Computed values

- tetragonal carbon dioxide in No. 136: r²SCAN + spin-orbit coupling valence-band spin splitting 0.00 meV, spin-splitting coefficient α_VB 0.00 eV Å, CB spin splitting 0.00 meV, linear spin-splitting coefficient of the conduction band 0.00 eV Å
- MgSn3Br8 in C222: r²SCAN + spin-orbit coupling valence-band spin splitting 3 meV, spin-splitting coefficient α_VB 0.09 eV Å, CB spin splitting 8 meV, linear spin-splitting coefficient of the conduction band 0.21 eV Å
- monoclinic PdHgTl2Cl6 in No. 12: r²SCAN + spin-orbit coupling valence-band spin splitting 0.00 meV, spin-splitting coefficient α_VB 0.00 eV Å, CB spin splitting 0.00 meV, linear spin-splitting coefficient of the conduction band 0.00 eV Å
- monoclinic titanium(IV) oxide in No. 12: r²SCAN + spin-orbit coupling valence-band spin splitting 0.00 meV, spin-splitting coefficient α_VB 0.00 eV Å, CB spin splitting 0.00 meV, linear spin-splitting coefficient of the conduction band 0.00 eV Å